{"formula": "TaMo2B6", "sg": "No. 166", "xc": "rSCAN", "remark": "doubtful: the cell and its end members may not have kept one structure", "alloy formation enthalpy from the P6/mmm parent compounds TaB2 and MoB2 [meV/atom]": -16.76}